Calculated properties

Formula & Symmetry & Functional & Result \\
\hline
Zn2SiO4-V & Imma & r2SCAN & first-neighbor distance r(Si–O) 1.64 angstrom; first-neighbor distance r(Zn–O) 2.05 angstrom \\
trigonal F9Na2Rb3Rh & P-3m1 & r2SCAN & first-neighbor distance r(Rh–F) 1.92 angstrom; first-neighbor distance r(Na–F) 2.16 angstrom; first-neighbor distance r(Rb–F) 2.74 angstrom \\
trigonal Br6CsTiTl & P312 & r2SCAN+rVV10 & first-neighbor distance r(Ti–Br) 2.52 angstrom; first-neighbor distance r(Tl–Br) 3.23 angstrom; first-neighbor distance r(Cs–Br) 3.53 angstrom \\
UCu2Ge2 & I4/mmm & r2SCAN & first-neighbor distance r(Cu–Ge) 2.43 angstrom; first-neighbor distance r(U–Ge) 3.15 angstrom \\
Ta2Nb5Mo & I4/mmm & r2SCAN & first-neighbor distance r(Nb–Mo) 2.82 angstrom; NN Nb–Nb separation 2.82 angstrom; first-neighbor distance r(Ta–Nb) 2.86 angstrom \\
FeRuIrAl & F-43m & r2SCAN & first-neighbor distance r(Fe–Ir) 2.59 angstrom; first-neighbor distance r(Fe–Ru) 2.59 angstrom; first-neighbor distance r(Ru–Al) 2.59 angstrom \\
monoclinic Bi7Sb5 & Cm & r2SCAN+rVV10 & first-neighbor distance r(Bi–Sb) 2.99 angstrom; NN Bi–Bi separation 3.06 angstrom \\
La3NbO7 & Pnma & r2SCAN & first-neighbor distance r(Nb–O) 1.93 angstrom; first-neighbor distance r(La–O) 2.36 angstrom \\
Rb4LuSbCl12 & P4/mmm & r2SCAN+rVV10 & first-neighbor distance r(Sb–Cl) 2.38 angstrom; first-neighbor distance r(Lu–Cl) 2.56 angstrom; first-neighbor distance r(Rb–Cl) 3.39 angstrom \\
orthorhombic Bi2In2Y5 & Cmce & r2SCAN+rVV10 & NN In–In separation 2.97 angstrom; first-neighbor distance r(Y–In) 3.14 angstrom; first-neighbor distance r(Y–Bi) 3.20 angstrom \\
α-tungsten trioxide & P4/ncc & r2SCAN & first-neighbor distance r(W–O) 1.74 angstrom \\
triclinic ClH12N7P2 & P-1 & r2SCAN+rVV10 & first-neighbor distance r(N–H) 1.01 angstrom; first-neighbor distance r(P–N) 1.59 angstrom; first-neighbor distance r(H–Cl) 2.23 angstrom \\
Ca2Cu3GaAl4 & P-4m2 & r2SCAN & first-neighbor distance r(Cu–Al) 2.43 angstrom; first-neighbor distance r(Ga–Al) 2.55 angstrom; first-neighbor distance r(Ca–Al) 3.17 angstrom \\
orthorhombic CaCu3La & Cmcm & r2SCAN & NN Cu–Cu separation 2.46 angstrom; first-neighbor distance r(Ca–Cu) 2.95 angstrom; first-neighbor distance r(La–Cu) 3.16 angstrom \\
Ca6La2Mn7CrO24 & P-1 & r2SCAN+U & first-neighbor distance r(Mn–O) 1.87 angstrom; first-neighbor distance r(Cr–O) 1.97 angstrom; first-neighbor distance r(Ca–O) 2.30 angstrom; first-neighbor distance r(La–O) 2.41 angstrom \\
CaIr2Sn2 & P4/nmm & r2SCAN & first-neighbor distance r(Ir–Sn) 2.60 angstrom; first-neighbor distance r(Ca–Sn) 3.34 angstrom \\
monoclinic Br6GaRb2Tl3 & C2/m & r2SCAN+rVV10 & first-neighbor distance r(Ga–Br) 3.12 angstrom; first-neighbor distance r(Tl–Br) 3.26 angstrom; first-neighbor distance r(Rb–Br) 3.34 angstrom \\
Y2MgGeC & P4/mmm & r2SCAN & first-neighbor distance r(Mg–C) 2.14 angstrom; first-neighbor distance r(Y–C) 2.43 angstrom; first-neighbor distance r(Y–Ge) 3.24 angstrom \\
K2Se2 & P-62m & r2SCAN+rVV10 & NN Se–Se separation 2.41 angstrom; first-neighbor distance r(K–Se) 3.27 angstrom \\
rhombohedral FeLiNd2O6 & R-3 & r2SCAN+U & first-neighbor distance r(Fe–O) 1.84 angstrom; first-neighbor distance r(Li–O) 2.01 angstrom; first-neighbor distance r(Nd–O) 2.38 angstrom \\
hexagonal Ca3Si7Sr2 & P-62m & r2SCAN & NN Si–Si separation 2.38 angstrom; first-neighbor distance r(Ca–Si) 3.01 angstrom; first-neighbor distance r(Sr–Si) 3.35 angstrom \\
tetragonal AgCo4Ga5 & P4/mmm & r2SCAN & first-neighbor distance r(Co–Ga) 2.46 angstrom; first-neighbor distance r(Ag–Ga) 2.87 angstrom \\
triclinic BaCuO7P2 & P-1 & r2SCAN+U & first-neighbor distance r(P–O) 1.49 angstrom; first-neighbor distance r(Cu–O) 1.95 angstrom; first-neighbor distance r(Ba–O) 2.70 angstrom \\
KTlIn2I4 & P2/m & r2SCAN+rVV10 & first-neighbor distance r(In–I) 3.46 angstrom; first-neighbor distance r(K–I) 3.47 angstrom; first-neighbor distance r(Tl–I) 3.49 angstrom \\
monoclinic BaLa2O7W & P21/c & r2SCAN & first-neighbor distance r(W–O) 1.89 angstrom; first-neighbor distance r(La–O) 2.35 angstrom; first-neighbor distance r(Ba–O) 2.65 angstrom \\
monoclinic Cl3Gd5O10Po2 & C2/m & r2SCAN & first-neighbor distance r(Po–O) 1.93 angstrom; first-neighbor distance r(Gd–O) 2.17 angstrom; first-neighbor distance r(Gd–Cl) 2.97 angstrom \\
tetragonal AuF7Rb3 & P4/mbm & r2SCAN & first-neighbor distance r(Au–F) 1.91 angstrom; first-neighbor distance r(Rb–F) 2.74 angstrom \\
monoclinic YPS4 (yttrium thiophosphate) & C2/m & r2SCAN+rVV10 & first-neighbor distance r(P–S) 2.01 angstrom; first-neighbor distance r(Y–S) 2.69 angstrom \\
tetragonal BaCrS2 & P4/nmm & r2SCAN & first-neighbor distance r(Cr–S) 2.42 angstrom; first-neighbor distance r(Ba–S) 3.11 angstrom \\
CoPtO2 & R-3m & r2SCAN+U & first-neighbor distance r(Co–O) 1.90 angstrom; first-neighbor distance r(Pt–O) 2.00 angstrom \\
hexagonal CuGeHf & P63/mmc & r2SCAN & first-neighbor distance r(Cu–Ge) 2.37 angstrom; first-neighbor distance r(Hf–Cu) 2.88 angstrom \\
AuZn4Ga & Imma & r2SCAN & NN Zn–Zn separation 2.57 angstrom; first-neighbor distance r(Zn–Ga) 2.60 angstrom; first-neighbor distance r(Au–Zn) 2.63 angstrom \\